Calculated properties

Task: estimate the HISS result for a Se_O center (2-fold site) in weberite-type Ca2O7Sb2 (on 1 of 28 sublattice sites).
Answer: calculated largest spacing between adjacent energy levels near the Fermi level 3.555 eV and calculated occupied-unoccupied gap 3.555 eV
As measured, undoped Ca2O7Sb2 (Imma) has a band gap of 3.6 eV (powder).

Q: What does r2SCAN meta-GGA give for NbCoIr [P63/mmc]?
A: The L* is 80, the CIELAB a* is 2, the CIELAB yellow-blue coordinate b* is 0.00 and the CIELAB chroma C* is 2.

Task: estimate the HSE06 hybrid DFT result for Nb2Ta [Cmcm, #63].
Answer: lowest optical phonon frequency at Γ (imaginary shown as negative) 90.05 cm^-1

Task: estimate the r²SCAN+rVV10 result for Hg2I6Rb2U [C2/m, #12].
Answer: hull distance 114 meV per atom, cohesion energy 2.67 eV/atom, mass density 5.27 g/cm³ and E_form (SOC) -1.017 eV/atom

Q: What does r²SCAN+U give for VOF2 [P2]?
A: The effective electron mass in the a direction is 2.1 m_e and the effective mass of electrons along the crystallographic b axis is 2.3 m_e.

Task: estimate the r2SCAN meta-GGA result for BaGeSi [P213, #198].
Answer: number of electrons in occupied 5p states per Ba atom 6.0, band center ε_5p − E_VBM of occupied Ba states -14.05 eV, number of electrons in occupied 4s states per Ge atom 1.5, band center ε_4s − E_VBM of occupied Ge states -8.92 eV, number of electrons in occupied 4p states per Ge atom 3.3 and band center ε_4p − E_VBM of occupied Ge states -3.23 eV

Q: What does HSE06 + SOC give for positive charge carriers (holes) in O2ScSeY [P21/m, #11]?
A: The peak τ-scaled power factor σS²/τ at 300 K is 11 ×10¹⁰ W/(m K² s), the peak τ-scaled power factor σS²/τ at 600 K is 24 ×10¹⁰ W/(m K² s) and the peak τ-scaled power factor σS²/τ at 900 K is 36 ×10¹⁰ W/(m K² s).

Task: estimate the r²SCAN+rVV10 result for tetragonal CoPt(001) on top of cubic MnS(100) (remark: this method failed a lab check: work of separation).
Answer: interfacial work of separation 2.14 J m⁻²

Task: estimate the r2SCAN meta-GGA result for CrN3Sc2 [I4/mmm, #139] (remark: not the ground state).
Answer: electronic density of states near the Fermi level (within about 0.2 eV) 0.060 states/eV per atom, electron spin polarization in an energy window around EF 69.84 % and maximum spin magnetic moment on a single atom 2.590 μ_B

Task: estimate the Meep, on r²SCAN with the gap of HSE06 result for ScMgRuSb [F-43m].
Answer: extinction ratio of the wire grid at 365 nm 49.7 dB and transmission of the wire grid at 365 nm 59 %

Task: estimate the r²SCAN+rVV10 result for hexagonal WB2(0001) on top of NiAs-type RhTe(10-11).
Answer: interfacial work of separation 3.15 J m⁻², shortest nearest-neighbour distance across the interface 2.51 Å and work function difference (WB2 minus RhTe) 0.385 eV

Task: estimate the RPBE result for chalcopyrite CdSiAs2 [I-42d].
Answer: E_f -0.11 eV/atom
In the lab, CdSiAs2 (I-42d) shows a formation enthalpy of -74.5 kJ/mol, or -0.193 eV/atom.

Task: estimate the r²SCAN+rVV10 result for C17H16N2O [P1, #1].
Answer: hull distance 194 meV per atom, cohesion energy 5.07 eV/atom and mass density 1.41 g/cm³

Task: estimate the r2SCAN meta-GGA result for EuNaO4Si [Pnma, #62].
Answer: conduction-band density-of-states effective mass 12 m_e, effective density of states for electrons at T = 300 K 1e+21 cm⁻³, splitting between the lowest CB and the next like-spin CB 0.00 eV, spin splitting between the conduction band edges 3.77 eV, hole effective mass mh* 2.5 m_e and hole DOS mass mdh 1.9 m_e

Task: estimate the rVV10 result for stibnite-type Bi2S3 (+1.2% shear, axes [010] and [100]).
Answer: elastic strain energy 0.064 meV per atom and τ_shear 0.066 GPa

Q: What does r²SCAN+rVV10 with HSE06 band edges give for a Ta_Cu center in sulvanite-type Cu3TaTe4 (under the most favorable growth conditions for the defect)?
A: The formation energy with the Fermi level at midgap is 2.15 eV.

Q: What does r2SCAN meta-GGA give for Ru5Si2Zr3 [P4/mbm, #127]?
A: The zz component of the Si electric-field-gradient tensor in its principal axis system is -0.78 ×10²¹ V/m² and the EFG asymmetry (Si) is 0.70.

Q: What does DFT-LDA give for AlCuS2 [P42/m, #84]?
A: The calculated electronic band gap is 2.87 eV.
In experiments on AlCuS2 (I-42d), the band gap is 3.4 eV.

Q: What does HSE06 hybrid DFT give for n-type carriers in Ba5O21Si8 [C2/c, #15]?
A: The peak τ-scaled power factor σS²/τ at 300 K is 2.8 ×10¹⁰ W/(m K² s), the peak τ-scaled power factor σS²/τ at 600 K is 7.1 ×10¹⁰ W/(m K² s) and the peak τ-scaled power factor σS²/τ at 900 K is 11 ×10¹⁰ W/(m K² s).

Task: estimate the r2SCAN meta-GGA result for La2Pt4ScSi3 [P-4m2, #115].
Answer: density of states at the Fermi level 0.73 per eV per atom

Task: estimate the r²SCAN+rVV10 result for rhombohedral RbPrSe2(0001) on top of cubic InP(111)A, lattice match 2.
Answer: interfacial work of separation 0.355 J m⁻², shortest nearest-neighbour distance across the interface 3.42 Å and interface dipole potential step ΔV -1.78 eV

Q: What does r²SCAN shifted to the HSE06 gap give for Li2NdPmSe4 [P2/m, #10] (remark: 4f levels left out)?
A: The calculated offset of the absorption onset above the band gap is 0.95 eV, the direct absorption onset at α = 10 μm⁻¹ is 3.17 eV, the optical absorption coefficient for vertical transitions at a wavelength of 589 nm is 0.00 per μm and the ideal PCE at 0.5 μm absorber thickness (direct transitions only) is 2.5 %.

Q: What does PET-OMat-S (machine-learned potential) give for Zn3S2Te [I-4m2]?
A: The elastic constant C44 is 33.84 GPa, the ν (Hill average) is 0.295, the longitudinal acoustic velocity (polycrystalline average) is 4.476 km s⁻¹, the shear sound speed (polycrystalline) is 2.411 km s⁻¹ and the elastic Debye temperature θD is 281.3 K.

Q: What does r²SCAN+rVV10 give for AuHf6Mo11O48 [P1, #1]?
A: The shear modulus is 22 GPa and the tensile modulus is 56 GPa.

Q: What does HSE06 hybrid DFT give for BaMnO3 [Pm-3m]?
A: The E_f is -2.13 eV/atom.

Q: What does r²SCAN and r²SCAN+rVV10 give for Cs2Pd3Se4 [Fmmm, #69]?
A: The maximum polar-mode LO frequency ωLO is 249 cm^-1.

Task: estimate the r2SCAN meta-GGA result for F8Rb3Te [I-42m, #121].
Answer: number of electrons in occupied 4p states per Rb atom 6.0, band center ε_4p − E_VBM of occupied Rb states -9.48 eV, number of electrons in occupied 5s states per Te atom 1.4, band center ε_5s − E_VBM of occupied Te states -9.50 eV, number of electrons in occupied 5p states per Te atom 1.3 and band center ε_5p − E_VBM of occupied Te states -6.63 eV

Task: estimate the r2SCAN meta-GGA result for argon hopping between interstitial positions in In2O3 [Ia-3, #206] (bixbyite, q=0).
Answer: barrier to long-range migration in three dimensions 2.41 eV

Task: estimate the r2SCAN meta-GGA result for chalcopyrite-type LiN2P (remark: signs depend on the cell's orientation).
Answer: piezoelectric charge coefficient d14 1.2 pC/N and piezoelectric charge coefficient d36 9.5 pC/N

Task: estimate the r2SCAN meta-GGA result for Cu3TeS3Cl [R3m] (remark: signs depend on the cell's orientation).
Answer: piezoelectric charge coefficient d15 13.5 pC/N, piezoelectric charge coefficient d22 0.2 pC/N, piezoelectric charge coefficient d31 -0.1 pC/N and piezoelectric charge coefficient d33 1.3 pC/N

Q: What does HSE06 hybrid DFT give for Al3AsBi3Ga [P3m1, #156]?
A: The lowest optical phonon frequency at Γ (imaginary shown as negative) is 31.33 cm^-1.

Q: What does HSE06 hybrid DFT give for CaO6Y2Zr(11-20) surface [R3, #146] (O termination above 2 O, from the bulk band edges)?
A: The CBM depth below vacuum is 0.96 eV.